formula & symmetry & case & functional & remark & result \\
\hline
Al$_{2}$Ga$_{2}$In$_{3}$As$_{7}$ & I$\bar{4}$m2 & neutral antisite Al on the Ga sublattice, 28-site supercell, all Δμ = 0 relative to the elemental phases & hybrid DFT (HSE06) & doubtful: it includes the strain energy of another functional's geometry & E$_{f}$ -0.34 eV \\
Co$_{2}$TaMg & Fm$\bar{3}$m & - & DFT (r2SCAN) & - & E$_{form}$ -0.09 eV atom⁻¹ \\
Ca3Co4O9 & P1 & - & r²SCAN+U & - & average Bader charge of Ca 1.62 e; average Bader charge of Co 1.58 e; average Bader charge of O -1.24 e \\
V$_{3}$HfC$_{4}$ & Pmm2 & - & hybrid DFT (HSE06) & - & lowest ω$_{opt}$(Γ) (< 0 if imaginary) 111.8 1/cm \\
ZnS2 & Pa-3 & - & DFT (r2SCAN) & - & electron effective mass for density of states calculations 2.3 m_e; N$_{c}$ at 300 K 8.6e+19 cm⁻³; gap to the next-higher conduction band 0.38 eV; m$_{h}$* 0.52 m_e; density of states effective mass of holes 1.6 m_e; effective DOS N$_{v}$ (T = 300 K) 5.2e+19 cm⁻³ \\
Nb$_{2}$Ba$_{2}$O$_{7}$ & C2/m & pressure: 8 GPa & hybrid DFT (HSE06) & - & calculated smallest direct gap 5.072 eV \\
Tl4SeS2 & Cmcm & - & r²SCAN+rVV10 & - & density of states at the Fermi energy 0.023 per eV per atom \\
Ti$_{7}$Zr$_{5}$O$_{24}$ & Pc & Ti and Zr on each other's sites, charge: 0 & DFT (r2SCAN) & - & defect formation energy E$_{form}$ of a closely spaced antisite pair -0.11 eV \\